According to r2SCAN, hexagonal sodium (P63/mmc, #194) has a bulk modulus of 8 GPa. Experimentally, Na (Im-3m) has a bulk modulus of 6.4 GPa (298 K).

According to r2SCAN, monoclinic lithium calcium gallium nitride (LiCaGaN2) (P21/c, #14) (600 K) has a median free path (heat carriers) of 24 nm, a median speed (heat carriers) of 4.3 km/s and a median lifetime (heat carriers) of 5.0 ps.

At the r2SCAN+rVV10 level, orthorhombic intermetallic SrCaZnBi2 (Cmc21, #36) shows an electrons per atom (filled shells, Zn 3d) of 10, a band centre from the valence band top (filled shells, Zn 3d) of -7.64 eV, an electrons per atom (filled shells, Bi 6s) of 1.8, a band centre from the valence band top (filled shells, Bi 6s) of -10.96 eV, an electrons per atom (filled shells, Bi 6p) of 4.8 and a band centre from the valence band top (filled shells, Bi 6p) of -2.21 eV.

At the r2SCAN+rVV10 level, monoclinic Cs2GeSe3 (C2/m, #12) shows an energy above hull of 0.0 meV/atom, a cohesive energy of 3.36 eV/atom and a density of 4.31 g/cm³. In experiments on Cs2GeSe3 (monoclinic), the density is 4.248 g/cm³ (calculated from X-ray cell).